{"compound": "Li2Tl3NpF9", "space_group": "P-3m1", "method": "DFT (r2SCAN)", "closest Li–F contact distance [Å]": 2.06, "closest Np–F contact distance [Å]": 2.18, "closest Tl–F contact distance [Å]": 2.58}
{"compound": "Zn2AgLa", "space_group": "F-43m", "method": "DFT (r2SCAN)", "closest Ag–Zn contact distance [Å]": 3.01, "closest La–Ag contact distance [Å]": 3.01, "closest La–Zn contact distance [Å]": 3.01}